DFT results

GeC [R3m] / r²SCAN / cell volume (hexagonal axes) 644.1 Å³ / number of formula units Z 27 / volume per atom 11.93 Å³
triclinic Cs₂Au₂HfSe₃S [P1] / r²SCAN / cell volume (9 atoms) 274.6 Å³
trigonal ordered W₀.₅Mo₀.₅S₁.₅Te₀.₅ [P3m1] / r²SCAN+D3(BJ) / cell volume (6 atoms) 117.2 Å³ / volume per atom 19.53 Å³
tetragonal NbRe₃ [P4₂/mmc] / HSEsol+SOC / cell volume 121.2 Å³ / number of formula units Z 2
cubic Nb₆IrSi [Pm3̄] / r²SCAN / cell volume 134.6 Å³ / number of formula units Z 1
cubic LiReO₄ [Fd3̄m] / PBEsol / cell volume (48 atoms) 661.2 Å³
hexagonal Cr₂SbTe₂ [P6₃/mmc] / rev-vdW-DF2 / cell volume (10 atoms) 237.0 Å³ / volume per atom 23.70 Å³
tetragonal Al₂AsN [P4/mmm] / LDA / cell volume (Z = 1) 53.31 Å³
tetragonal Cu₂BaO₂ [I4₁/amd] / MACE-MPA-0 (machine-learned potential) / cell volume 337.6 Å³ / number of atoms in the cell 20 / volume per atom 16.88 Å³
hexagonal Pt₃Sn [P6₃/mmc] / PET-OMat-S (machine-learned potential) / cell volume 133.8 Å³ / number of atoms in the cell 8
body-centered cubic Th / LDA / cell volume (2 atoms) 60.22 Å³
A15 W₃Si / r²SCAN / cell volume 118.6 Å³ / number of formula units Z 2
tetragonal Zr₄CoAg [P4/mmm] / r²SCAN / cell volume (Z = 1) 119.9 Å³ / volume per atom 19.98 Å³
orthorhombic CsB₃O₅ [P2₁2₁2₁] / SCAN / cell volume (36 atoms) 484.2 Å³
rhombohedral Nb₂Cr₃Mo [R3̄m] / HSE06 / cell volume (hexagonal axes) 259.0 Å³ / number of atoms in the cell 18
triclinic C₄₄H₃₄N₂Se₆ [P1̄] / rVV10 / cell volume (86 atoms) 884.4 Å³
trigonal TiReS₃Se [P3m1] / PBE+D3(BJ) / cell volume 108.1 Å³ / number of formula units Z 1 / volume per atom 18.02 Å³
monoclinic ZrWO₅ [Pm] / PBEsol / cell volume 95.87 Å³ / number of atoms in the cell 7 / volume per atom 13.70 Å³
MgSiO₃ ilmenite / PBEsol / cell volume (hexagonal axes) 265.1 Å³ / number of atoms in the cell 30
rhombohedral In₃Al₄As₄Bi₃ [R3m] / SevenNet-0 (machine-learned potential) / cell volume (hexagonal axes) 1264 Å³ / number of atoms in the cell 42
rhombohedral CaLa₂SiO₆ [R3̄] / MACE-MPA-0 (machine-learned potential) / cell volume (hexagonal axes, Z = 3) 377.4 Å³
rhombohedral Bi₂TeS₂ [R3m] / r²SCAN+rVV10 / cell volume (hexagonal axes, 15 atoms) 432.0 Å³
hexagonal LaNiZn₄ [P6̄m2] / OFR2 / cell volume (6 atoms) 99.73 Å³
monoclinic SrRu₂GeAs [Cm] / PBEsol (remark: doubtful: it relaxed to a cell whose proportions differ from the given one's by over 8%) / cell volume 561.8 Å³ / number of formula units Z 6 / volume per atom 18.73 Å³
rhombohedral MgCd₃S₂Se₂ [R3m] / HSE06 / cell volume (hexagonal axes) 503.5 Å³ / number of formula units Z 3 / volume per atom 20.98 Å³
trigonal Hg₂Zn₄Se₃Te₃ [P3m1] / Stillinger-Weber (force field) / cell volume 324.5 Å³ / number of atoms in the cell 12
γ-MoC / r²SCAN+rVV10 / cell volume 20.58 Å³ / number of atoms in the cell 2
rhombohedral MgGeSe₂ [R3̄m] / PBEsol / cell volume (hexagonal axes) 255.0 Å³ / number of atoms in the cell 12
triclinic C₈H₆F₄ [P1̄] / rVV10 / cell volume (Z = 1) 166.6 Å³ / volume per atom 9.257 Å³
Y4Sn3Si5 [C2] / PET-OMAD-S (machine-learned potential) / cell volume 536.6 Å³ / number of atoms in the cell 24 / volume per atom 22.36 Å³
triclinic Mn₂MoO₆ [P1̄] / HSE06 / cell volume (Z = 2) 248.4 Å³
trigonal Mg₃CdZn₂Te₆ [P3m1] / PBEsol / cell volume (12 atoms) 386.5 Å³